Simulation summary

According to HSE06+SOC, conduction electrons in S2Sb [No. 12] has a Seebeck coefficient at 300 K (doping 1e+18 per cm³) of -457 μV/K, a Seebeck coefficient at 300 K (doping 1e+19 per cm³) of -268 μV/K, a Seebeck coefficient at 300 K (doping 1e+20 per cm³) of -125 μV/K and a Seebeck coefficient at 300 K (doping 1e+21 per cm³) of -47 μV/K. According to HSE06+SOC, conduction electrons in rubidium platinum selenide RbPt2Se3 [No. 166] has a Seebeck coefficient at 300 K (doping 1e+18 per cm³) of -476 μV/K, a Seebeck coefficient at 300 K (doping 1e+19 per cm³) of -281 μV/K, a Seebeck coefficient at 300 K (doping 1e+20 per cm³) of -113 μV/K and a Seebeck coefficient at 300 K (doping 1e+21 per cm³) of -29 μV/K. According to r2SCAN+SOC, holes in the valence band of full-Heusler Pd2SbY (remark: The undoped crystal's own electrons and holes change the coefficient by 10 μV/K or more up to 10²¹ per cm³ at 300 K, up to 10²¹ at 600 K and up to 10²¹ at 900 K, and the second set's often at heavier doping and lower temperature too. Those values, of which some even have their sign reversed, hang on the overlap, and on giving electrons and holes the same relaxation time. HSE06 gives these bands no gap) has a Seebeck coefficient at 300 K (doping 1e+18 per cm³) of -6 μV/K, a Seebeck coefficient at 300 K (doping 1e+19 per cm³) of -6 μV/K, a Seebeck coefficient at 300 K (doping 1e+20 per cm³) of -6 μV/K and a Seebeck coefficient at 300 K (doping 1e+21 per cm³) of -11 μV/K. At the r2SCAN+SOC level, holes in the valence band of gallium vanadium oxide Ga3VO7 [No. 160] shows a Seebeck coefficient at 300 K (doping 1e+18 per cm³) of 699 μV/K, a Seebeck coefficient at 300 K (doping 1e+19 per cm³) of 501 μV/K, a Seebeck coefficient at 300 K (doping 1e+20 per cm³) of 305 μV/K and a Seebeck coefficient at 300 K (doping 1e+21 per cm³) of 126 μV/K. According to r2SCAN+SOC, electrons in YAgCr2O8 [I-4] (remark: The undoped crystal's own electrons and holes change the coefficient by 10 μV/K or more up to 10¹⁸ per cm³ at 900 K, and the second set's often at heavier doping and lower temperature too. Those values hang on the gap, and on giving electrons and holes the same relaxation time. r2SCAN usually makes a gap too narrow. HSE06 gives these bands a gap of 2.37 eV) has a Seebeck coefficient at 300 K (doping 1e+18 per cm³) of -598 μV/K, a Seebeck coefficient at 300 K (doping 1e+19 per cm³) of -400 μV/K, a Seebeck coefficient at 300 K (doping 1e+20 per cm³) of -206 μV/K and a Seebeck coefficient at 300 K (doping 1e+21 per cm³) of -55 μV/K. According to HSE06+SOC, conduction electrons in gold indium sulfide AuInS [No. 14] has a Seebeck coefficient at 300 K (doping 1e+18 per cm³) of -515 μV/K, a Seebeck coefficient at 300 K (doping 1e+19 per cm³) of -318 μV/K, a Seebeck coefficient at 300 K (doping 1e+20 per cm³) of -136 μV/K and a Seebeck coefficient at 300 K (doping 1e+21 per cm³) of -39 μV/K. At the HSE06+SOC level, conduction electrons in enargite-type Cu3PSe4 shows a Seebeck coefficient at 300 K (doping 1e+18 per cm³) of -389 μV/K, a Seebeck coefficient at 300 K (doping 1e+19 per cm³) of -226 μV/K, a Seebeck coefficient at 300 K (doping 1e+20 per cm³) of -106 μV/K and a Seebeck coefficient at 300 K (doping 1e+21 per cm³) of -46 μV/K. According to HSE06+SOC, conduction electrons in orthorhombic F3Y has a Seebeck coefficient at 300 K (doping 1e+18 per cm³) of -728 μV/K, a Seebeck coefficient at 300 K (doping 1e+19 per cm³) of -529 μV/K, a Seebeck coefficient at 300 K (doping 1e+20 per cm³) of -332 μV/K and a Seebeck coefficient at 300 K (doping 1e+21 per cm³) of -142 μV/K. According to r2SCAN+SOC, holes in BaSrYNbO6 [P-1] has a Seebeck coefficient at 300 K (doping 1e+18 per cm³) of 792 μV/K, a Seebeck coefficient at 300 K (doping 1e+19 per cm³) of 594 μV/K, a Seebeck coefficient at 300 K (doping 1e+20 per cm³) of 396 μV/K and a Seebeck coefficient at 300 K (doping 1e+21 per cm³) of 202 μV/K. According to HSE06+SOC, electrons in LaTa3O9 [P21/m] has a Seebeck coefficient at 300 K (doping 1e+18 per cm³) of -504 μV/K, a Seebeck coefficient at 300 K (doping 1e+19 per cm³) of -310 μV/K, a Seebeck coefficient at 300 K (doping 1e+20 per cm³) of -152 μV/K and a Seebeck coefficient at 300 K (doping 1e+21 per cm³) of -50 μV/K. At the HSE06+SOC level, electrons in BaSbF5 [Pbcm] shows a Seebeck coefficient at 300 K (doping 1e+18 per cm³) of -473 μV/K, a Seebeck coefficient at 300 K (doping 1e+19 per cm³) of -281 μV/K, a Seebeck coefficient at 300 K (doping 1e+20 per cm³) of -138 μV/K and a Seebeck coefficient at 300 K (doping 1e+21 per cm³) of -50 μV/K. At the HSE06+SOC level, conduction electrons in lithium barium phosphide LiBaP [No. 194] shows a Seebeck coefficient at 300 K (doping 1e+18 per cm³) of -531 μV/K, a Seebeck coefficient at 300 K (doping 1e+19 per cm³) of -334 μV/K, a Seebeck coefficient at 300 K (doping 1e+20 per cm³) of -154 μV/K and a Seebeck coefficient at 300 K (doping 1e+21 per cm³) of -44 μV/K. At the r2SCAN+SOC level, holes in ZnAlON [Pmc21] shows a Seebeck coefficient at 300 K (doping 1e+18 per cm³) of 626 μV/K, a Seebeck coefficient at 300 K (doping 1e+19 per cm³) of 428 μV/K, a Seebeck coefficient at 300 K (doping 1e+20 per cm³) of 233 μV/K and a Seebeck coefficient at 300 K (doping 1e+21 per cm³) of 65 μV/K. According to r2SCAN+SOC, holes in the valence band of AsCuIn2Te2 [No. 119] (remark: The undoped crystal's own electrons and holes change the coefficient by 10 μV/K or more up to 10¹⁹ per cm³ at 300 K, up to 10¹⁹ at 600 K and up to 10²⁰ at 900 K, and the second set's often at heavier doping and lower temperature too. Those values, of which some even have their sign reversed, hang on the gap, and on giving electrons and holes the same relaxation time. r2SCAN usually makes a gap too narrow. HSE06 gives these bands a gap of 0.44 eV) has a Seebeck coefficient at 300 K (doping 1e+19 per cm³) of 212 μV/K, a Seebeck coefficient at 300 K (doping 1e+20 per cm³) of 99 μV/K and a Seebeck coefficient at 300 K (doping 1e+21 per cm³) of 37 μV/K. At the HSE06+SOC level, conduction electrons in B2O5Sr2 [No. 14] shows a Seebeck coefficient at 300 K (doping 1e+18 per cm³) of -404 μV/K, a Seebeck coefficient at 300 K (doping 1e+19 per cm³) of -213 μV/K and a Seebeck coefficient at 300 K (doping 1e+20 per cm³) of -68 μV/K. At the r2SCAN+SOC level, holes in MoGe2 [Pnma] (remark: The undoped crystal's own electrons and holes change the coefficient by 10 μV/K or more up to 10²¹ per cm³ at 300 K, up to 10²¹ at 600 K and up to 10²¹ at 900 K, and the second set's often at heavier doping and lower temperature too. Those values, of which some even have their sign reversed, hang on the overlap, and on giving electrons and holes the same relaxation time) shows a Seebeck coefficient at 300 K (doping 1e+18 per cm³) of 3 μV/K, a Seebeck coefficient at 300 K (doping 1e+19 per cm³) of 3 μV/K, a Seebeck coefficient at 300 K (doping 1e+20 per cm³) of 6 μV/K and a Seebeck coefficient at 300 K (doping 1e+21 per cm³) of 22 μV/K. At the HSE06+SOC level, holes in the valence band of Rb2S3Si [No. 12] shows a Seebeck coefficient at 300 K (doping 1e+18 per cm³) of 652 μV/K, a Seebeck coefficient at 300 K (doping 1e+19 per cm³) of 454 μV/K, a Seebeck coefficient at 300 K (doping 1e+20 per cm³) of 266 μV/K and a Seebeck coefficient at 300 K (doping 1e+21 per cm³) of 112 μV/K. According to r2SCAN+SOC, conduction electrons in As2S6Sn3 [No. 147] (remark: The undoped crystal's own electrons and holes change the coefficient by 10 μV/K or more up to 10¹⁹ per cm³ at 600 K and up to 10¹⁹ at 900 K, and the second set's often at heavier doping and lower temperature too. Those values, of which some even have their sign reversed, hang on the gap, and on giving electrons and holes the same relaxation time. r2SCAN usually makes a gap too narrow. HSE06 gives these bands a gap of 0.76 eV) has a Seebeck coefficient at 300 K (doping 1e+18 per cm³) of -647 μV/K, a Seebeck coefficient at 300 K (doping 1e+19 per cm³) of -449 μV/K, a Seebeck coefficient at 300 K (doping 1e+20 per cm³) of -257 μV/K and a Seebeck coefficient at 300 K (doping 1e+21 per cm³) of -91 μV/K. At the r2SCAN+SOC level, holes in the valence band of BF4Ga [No. 62] (remark: The holes are so heavy that they may hop rather than move in bands, which the calculation assumes) shows a Seebeck coefficient at 300 K (doping 1e+18 per cm³) of 777 μV/K, a Seebeck coefficient at 300 K (doping 1e+19 per cm³) of 578 μV/K, a Seebeck coefficient at 300 K (doping 1e+20 per cm³) of 380 μV/K and a Seebeck coefficient at 300 K (doping 1e+21 per cm³) of 183 μV/K. According to HSE06+SOC, conduction electrons in ordered In0.125Al0.875N [No. 8] has a Seebeck coefficient at 300 K (doping 1e+18 per cm³) of -336 μV/K, a Seebeck coefficient at 300 K (doping 1e+19 per cm³) of -154 μV/K and a Seebeck coefficient at 300 K (doping 1e+20 per cm³) of -42 μV/K. According to HSE06+SOC, holes in the valence band of barium zirconium oxide BaZr2O5 [No. 12] has a Seebeck coefficient at 300 K (doping 1e+18 per cm³) of 656 μV/K, a Seebeck coefficient at 300 K (doping 1e+19 per cm³) of 458 μV/K, a Seebeck coefficient at 300 K (doping 1e+20 per cm³) of 259 μV/K and a Seebeck coefficient at 300 K (doping 1e+21 per cm³) of 69 μV/K. According to HSE06+SOC, conduction electrons in calcium gallium aluminum selenide CaGaAlSe4 [No. 125] has a Seebeck coefficient at 300 K (doping 1e+18 per cm³) of -448 μV/K, a Seebeck coefficient at 300 K (doping 1e+19 per cm³) of -262 μV/K, a Seebeck coefficient at 300 K (doping 1e+20 per cm³) of -113 μV/K and a Seebeck coefficient at 300 K (doping 1e+21 per cm³) of -48 μV/K. According to r2SCAN+SOC, conduction electrons in ullmannite-type IrSSb has a Seebeck coefficient at 300 K (doping 1e+18 per cm³) of -676 μV/K, a Seebeck coefficient at 300 K (doping 1e+19 per cm³) of -478 μV/K, a Seebeck coefficient at 300 K (doping 1e+20 per cm³) of -285 μV/K and a Seebeck coefficient at 300 K (doping 1e+21 per cm³) of -127 μV/K. According to r2SCAN+SOC, holes in the valence band of Bi2SSe2 [No. 160] (remark: The undoped crystal's own electrons and holes change the coefficient by 10 μV/K or more up to 10¹⁸ per cm³ at 300 K, up to 10¹⁹ at 600 K and up to 10²⁰ at 900 K, and the second set's often at heavier doping and lower temperature too. Those values, of which some even have their sign reversed, hang on the gap, and on giving electrons and holes the same relaxation time. r2SCAN usually makes a gap too narrow. HSE06 gives these bands a gap of 0.38 eV) has a Seebeck coefficient at 300 K (doping 1e+18 per cm³) of 426 μV/K, a Seebeck coefficient at 300 K (doping 1e+19 per cm³) of 266 μV/K, a Seebeck coefficient at 300 K (doping 1e+20 per cm³) of 170 μV/K and a Seebeck coefficient at 300 K (doping 1e+21 per cm³) of 61 μV/K.